Computed values

Q: What does DFT (r2SCAN) give for Tb2Ti3Ge4 in #62?
A: The total magnetic moment without the 4f contribution is 2.4 μB per formula unit, the non-4f contribution to the magnetisation is 0.16 T and the degree of spin polarisation at the Fermi energy in per cent (4f moments omitted) is -2.

Q: What does DFT (r2SCAN) give for Ba2HoCu3O6 in #123?
A: The total magnetic moment without the 4f contribution is 0.00 μB per formula unit.

Q: What does r2SCAN+rVV10 give for Pm7RhBr12 in #148 (remark: 4f levels left out)?
A: The total magnetic moment without the 4f contribution is 0.00 μB per formula unit and the degree of spin polarisation at the Fermi energy in per cent (4f moments omitted) is 91.

Q: What does r2SCAN+U give for HoMnTeO6 in #15?
A: The total magnetic moment without the 4f contribution is 0.00 μB per formula unit.